YAlBr$_6$ (No. 146) was studied in r2SCAN+rVV10, where its volume of the unit cell (hexagonal axes) equals 731.0 Å³ and its number of atoms in the cell equals 24.

Au2SiSb (R3m) was studied in HISS+SOC, where its volume of the unit cell (hexagonal axes, Z = 3) equals 245.1 Å³.

Within SevenNet-0+D3(BJ) (machine-learned potential), Mg$_6$S$_5$Se (No. 12) is found to have a volume of the unit cell of 421.6 Å³, a number of formula units Z of 2 and a volume per atom of 17.57 Å³.

Ca2Ga4Si5O18 (Cccm) was studied in r2SCAN meta-GGA, where its volume of the unit cell (Z = 4) equals 1735 Å³.

TaAlAs (No. 5) was studied in PET-OMat-S (machine-learned potential), where its volume of the unit cell equals 296.0 Å³ and its number of formula units Z equals 6.

Within DFT (PBEsol), Cr3CN2 (P-3m1) is found to have a volume of the unit cell of 99.79 Å³ and a number of atoms in the cell of 12.

Al4GaInP6 (Cm, monoclinic) was studied in PET-OMAD-S (machine-learned potential), where its volume of the unit cell (Z = 2) equals 507.4 Å³.

TbAgTe2 (P-421m) was studied in MACE-MPA-0 (machine-learned potential) (remark: not the ground state), where its volume of the unit cell (Z = 2) equals 240.1 Å³.

CoAgAl (F-43m) was studied in DFT (PBEsol) (remark: not the ground state), where its volume of the unit cell equals 197.5 Å³, its number of formula units Z equals 4 and its volume per atom equals 16.46 Å³.

HfTiN2 (P63/mmc) was studied in r2SCAN meta-GGA, where its volume of the unit cell equals 170.2 Å³ and its number of formula units Z equals 4.

Rb$_2$PdAgF$_6$ (No. 225) was studied in vdW-DF-cx, where its volume of the unit cell (Z = 4) equals 649.1 Å³.

rocksalt CaSe (No. 225) was studied in DFT-LDA, where its volume of the unit cell (8 atoms) equals 194.2 Å³.

monoclinic HfO2 (P21/c) was studied in DFT-LDA, where its volume of the unit cell equals 132.3 Å³ and its number of atoms in the cell equals 12.

K$_6$NiBi$_5$ (No. 59) was studied in DFT (PBE), where its volume of the unit cell (24 atoms) equals 992.4 Å³.

Within r2SCAN meta-GGA, Sc$_2$NbZn$_6$ (No. 191) is found to have a volume of the unit cell (Z = 1) of 146.7 Å³.

MnFe$_3$Co (No. 8) was studied in MEAM (force field), where its volume of the unit cell (10 atoms) equals 117.1 Å³.

CeEuTe$_4$ (No. 99) was studied in r2SCAN+rVV10, where its volume of the unit cell (Z = 1) equals 185.7 Å³.

Mo2RhCu (P4/mmm) was studied in r2SCAN meta-GGA, where its volume of the unit cell (4 atoms) equals 56.38 Å³.

ScAl3As4S16 (I-4) was studied in r2SCAN meta-GGA, where its volume of the unit cell (48 atoms) equals 1197 Å³.

TeSe5 (P1) was studied in DFT (PBEsol), where its volume of the unit cell equals 151.8 Å³ and its number of atoms in the cell equals 6.

Within DFT (PBEsol), CuPt-ordered GaAlAs2 (R3m) is found to have a volume of the unit cell (hexagonal axes) of 279.9 Å³ and a number of formula units Z of 3.

Within vdW-DF2, MgLu$_3$Y$_2$ (No. 123) is found to have a volume of the unit cell of 180.3 Å³ and a number of formula units Z of 1.

Bi2Po5 (R-3m) was studied in r2SCAN+D4, where its volume of the unit cell (hexagonal axes, Z = 3) equals 761.0 Å³.

Sc$_5$Ni$_3$ (No. 130) was studied in r2SCAN meta-GGA, where its volume of the unit cell equals 583.4 Å³ and its number of formula units Z equals 4.

Within HSE06+D3, H$_5$NI$_2$ (No. 44) is found to have a volume of the unit cell (Z = 2) of 317.9 Å³.

TaWMo$_2$ (No. 225) was studied in PET-MAD-S 1.6 (machine-learned potential), where its volume of the unit cell (16 atoms) equals 260.6 Å³.

YZnGa$_3$ (No. 107) was studied in DFT (PBEsol), where its volume of the unit cell equals 180.9 Å³, its number of atoms in the cell equals 10 and its volume per atom equals 18.09 Å³.

Within r2SCAN meta-GGA, MgTi$_3$O$_5$ (No. 8) is found to have a volume of the unit cell (18 atoms) of 180.9 Å³.

La$_2$WO$_6$ (No. 31) was studied in PET-OMAD-S (machine-learned potential), where its volume of the unit cell equals 828.1 Å³ and its number of atoms in the cell equals 54.

Ti5Al (P-62m) was studied in DFT (PBE), where its volume of the unit cell equals 101.7 Å³, its number of formula units Z equals 1 and its volume per atom equals 16.94 Å³.

Within PET-MAD-S 1.6 (machine-learned potential), Sc$_3$InGaN$_5$ (No. 44) is found to have a volume of the unit cell of 225.0 Å³, a number of formula units Z of 2 and a volume per atom of 11.25 Å³.

HfZr2Pd (P4/mmm) was studied in BEEF-vdW, where its volume of the unit cell (4 atoms) equals 83.16 Å³.